First-principles data

Compound, Space group, Theory, Result
orthorhombic Ta₄Pd, Fmmm, HSE, unit cell volume 347.6 Å³; number of atoms in the cell 20
TiVN, P4/nmm, vdW-DF3-opt2, unit cell volume 65.50 Å³; number of atoms in the cell 6
orthorhombic Re₂MoO₉, Cmmm, GGA-PBEsol, unit-cell volume (Z = 2) 349.3 Å³
orthorhombic Zr₂CuGe₄, Cmcm, r²SCAN, volume of the unit cell 482.2 Å³; number of atoms in the cell 28